Computed values

VZrO4 [C2/m] / r²SCAN+U / calculated bandgap energy 1.50 eV
AlHo4Se2(0 1 1) surface [Cmcm] / r²SCAN+rVV10 / surface energy σ 1.04 J/m^2
BaMg3P4O14 [P21/c], T/K = 300 / r²SCAN / median mean free path (MFP) of heat-conducting phonons 38 nm / median vg of heat-carrying phonons 3.4 km/s / median τph (heat carriers) 10 ps
Ga4Y2Sr6O15 [C2], Ga antisite on the Y site (Ga(Y)), at the allowed chemical potentials that minimize its formation energy / r²SCAN with HSE06 band edges (remark: further charges may be stable) / defect formation energy at the valence band maximum (q = 0) 1.06 eV
V2SnO5 [C2/c] / r²SCAN+U / calculated minimum direct band gap 1.25 eV
Ca2CrTa2O8 [P-1] / r²SCAN+U shifted to the HSE06 gap / principal index of refraction at λ = 589 nm with vibration direction 31° from c 2.01 / principal refractive index at 589 nm (34° from b) 2.03 / refractive index at 589 nm for light polarized at 39° to a 2.10
AuPt3 [P-6m2] / PET-OMat-S (machine-learned potential) / cell volume per atom 16.2 A^3/atom
Co2Zr2Mg [P4/mbm] / r²SCAN / imaginary part of the interband dielectric function at 0.5 eV 62 / imaginary part of the interband dielectric function at 0.75 eV 48 / imaginary part of the interband dielectric function at 1 eV 39 / imaginary part of the interband dielectric function at 1.25 eV 32 / imaginary part of the interband dielectric function at 1.5 eV 26 / imaginary part of the interband dielectric function at 2 eV 24
amorphous Si0.7Sc0.3O1.688N0.108 / a learned potential / volumetric mass density 2.659 g/cm^3 / atomic density (N) 72.620 atoms/nm³ / average cation CN 4.441
Cu2ZnSiSeS3 [Cm] / r²SCAN+SOC / intrinsic σ/τ along the most conductive axis at 900 K 0.0013 ×10¹⁸ per Ω m s / undoped electrical conductivity normalised by relaxation time τ (second principal axis, 900 K) 0.0011 ×10¹⁸ per Ω m s / electrical conductivity divided by relaxation time (undoped, third-best conducting axis, 900 K) 0.00087 ×10¹⁸ per Ω m s
Ba3Mg2Cu2Sb4 [P-3m1], electrons / HSE06+SOC / S (300 K, doping 1e+18 cm⁻³) -584 μV/K / S (300 K, doping 1e+19 cm⁻³) -387 μV/K / S (300 K, doping 1e+20 cm⁻³) -199 μV/K / S (300 K, doping 1e+21 cm⁻³) -61 μV/K
rocksalt sodium fluoride [Fm-3m], positive charge carriers (holes) / r²SCAN+SOC (remark: The holes are so heavy that they may hop rather than move in bands, which the calculation assumes) / maximum power factor divided by relaxation time at 300 K 18 ×10¹⁰ W/(m K² s) / maximum power factor divided by relaxation time at 600 K 35 ×10¹⁰ W/(m K² s) / maximum power factor divided by relaxation time at 900 K 44 ×10¹⁰ W/(m K² s)
YPdAl [Pbcm] / r²SCAN / ⟨V_Bader⟩(Y) 16.3 Å^3 / ⟨V_Bader⟩(Pd) 28.2 Å^3 / ⟨V_Bader⟩(Al) 15.3 Å^3
Zn2Y6S3 [C2/m] / r²SCAN / N(EF) 0.61 per eV per atom
NbCu3Te3S [R3m] / HSE06+SOC / a-axis Seebeck coefficient αa (undoped, T = 900 K) 408 μV/K / Sc (undoped, 900 K) 306 μV/K
Nb4SiC3 MAX phase / r²SCAN / logarithmic moment ω_log of the Eliashberg spectral function at the r2SCAN level 24.8 meV / London magnetic penetration depth of the defect-free crystal from r2SCAN 64 nm / ξ0 (clean limit, r2SCAN) 30 nm / spread of SC gap Δ(k) over the FS, r2SCAN 21 % / λ⟨ω²⟩ (r2SCAN) 1116 meV²
ScBiS3 [R3c], positive charge carriers (holes) / r²SCAN+SOC (remark: The undoped crystal's own electrons and holes change the coefficient by 10 μV/K or more up to 10¹⁸ per cm³ at 900 K, and the second set's often at heavier doping and lower temperature too. Those values hang on the gap, and on giving electrons and holes the same relaxation time. r2SCAN usually makes a gap too narrow. HSE06 gives these bands a gap of 1.61 eV) / S (300 K, doping 1e+18 cm⁻³) 607 μV/K / S (300 K, doping 1e+19 cm⁻³) 410 μV/K / S (300 K, doping 1e+20 cm⁻³) 216 μV/K / S (300 K, doping 1e+21 cm⁻³) 53 μV/K
Ta3Ti3Si4(1 1 3) surface [Amm2], top layer Ti, then 2 Si and, on the other side, top layer Ta, then Ti / r²SCAN / mean specific surface energy 2.38 J/m^2 / isotropic part of the mean tensile surface stress 2.1 N/m
CaP [P-62m], As on P's site, site 4h at 1/3 2/3 0.2 / r²SCAN with HSE06 band edges / unpaired-electron count n_unp at a net charge of 0 0.00 / unpaired-electron count n_unp at a net charge of -1 1
Sc2B3C [Pmm2] / r²SCAN / N(EF) 0.22 per eV per atom
Ba3BO3As [P63/mmc] / r²SCAN / u_rms,∥c(O, 298 K) 0.137 Å / square root of the mean-square displacement (MSD) of O along an axis normal to c at 298 K 0.086 Å
Ni4Ti3Si4 [Immm] / r²SCAN / lightness in the CIE L*a*b* color space 78 / redness (a*) -1 / yellowness (b*) 6 / C* 6
SnPt2Pd8 [C2/m] / r²SCAN / lightness in the CIE L*a*b* color space 86 / redness (a*) 1 / yellowness (b*) 4 / C* 4
Cs2SbI5 [I4mm] / r²SCAN+rVV10 / cell volume per atom 48.7 A^3/atom